Calculated properties

SrZnSi in P6_3/mmc was studied in r2SCAN meta-GGA, where its dimensionless electron–phonon coupling (EPC) strength λ equals 0.17, its Σλ_ν/λ for the three lowest phonon branches (ν = 1–3) equals 17 %, its SC transition temperature (Tc) equals 0.00 K, its Tc^aniso equals 0.00 K, its γ (with electron-phonon mass enhancement) equals 1.5 mJ/(K² mol of formula units) and its D(EF) including both spins equals 0.18 per eV per atom.
Ca2YAg3 in P4/mmm was studied in r2SCAN meta-GGA, where its dimensionless electron–phonon coupling (EPC) strength λ equals 0.36, its Σλ_ν/λ for the three lowest phonon branches (ν = 1–3) equals 30 %, its SC transition temperature (Tc) equals 0.00 K, its Tc^aniso equals 0.00 K, its γ (with electron-phonon mass enhancement) equals 14 mJ/(K² mol of formula units) and its D(EF) including both spins equals 0.74 per eV per atom.
γ-brass Rh2Zn11 was studied in r2SCAN meta-GGA, where its dimensionless electron–phonon coupling (EPC) strength λ equals 0.41, its Σλ_ν/λ for the three lowest phonon branches (ν = 1–3) equals 12 %, its SC transition temperature (Tc) equals 0.26 K, its Tc^aniso equals 0.25 K, its McMillan Tc equals 0.30 K and its Allen–Dynes Tc equals 0.30 K.
Within r2SCAN meta-GGA, Y4Pd3Cu in Pmm2 is found to have a dimensionless electron–phonon coupling (EPC) strength λ of 0.31, a Σλ_ν/λ for the three lowest phonon branches (ν = 1–3) of 25 %, a SC transition temperature (Tc) of 0.00 K, a Tc^aniso of 0.00 K, a γ (with electron-phonon mass enhancement) of 16 mJ/(K² mol of formula units) and a D(EF) including both spins of 0.66 per eV per atom.
Within r2SCAN meta-GGA, Tb2Pd2In in P4/mbm is found to have a dimensionless electron–phonon coupling (EPC) strength λ of 0.40, a Σλ_ν/λ for the three lowest phonon branches (ν = 1–3) of 21 %, a superconducting transition temperature neglecting 4f magnetic moments of 0.18 K, a Tc (anisotropic gap, no 4f moments) of 0.27 K, a critical temperature Tc from McMillan's formula with 4f magnetism ignored of 0.21 K and a superconducting Tc^AD with 4f magnetism ignored of 0.21 K.
Li2AgPb in F-43m was studied in r2SCAN meta-GGA, where its dimensionless electron–phonon coupling (EPC) strength λ equals 0.47, its Σλ_ν/λ for the three lowest phonon branches (ν = 1–3) equals 57 %, its SC transition temperature (Tc) equals 0.40 K, its Tc^aniso equals 0.41 K, its McMillan Tc equals 0.53 K and its Allen–Dynes Tc equals 0.54 K.
Sc2GeSe in R-3m was studied in r2SCAN meta-GGA, where its dimensionless electron–phonon coupling (EPC) strength λ equals 0.13, its Σλ_ν/λ for the three lowest phonon branches (ν = 1–3) equals 20 %, its SC transition temperature (Tc) equals 0.00 K, its Tc^aniso equals 0.00 K, its γ (with electron-phonon mass enhancement) equals 1.6 mJ/(K² mol of formula units) and its D(EF) including both spins equals 0.15 per eV per atom.
Within r2SCAN meta-GGA, LuCuIn in P-62m is found to have a dimensionless electron–phonon coupling (EPC) strength λ of 0.25, a Σλ_ν/λ for the three lowest phonon branches (ν = 1–3) of 30 %, a SC transition temperature (Tc) of 0.00 K, a Tc^aniso of 0.00 K, a γ (with electron-phonon mass enhancement) of 2.8 mJ/(K² mol of formula units) and a D(EF) including both spins of 0.31 per eV per atom.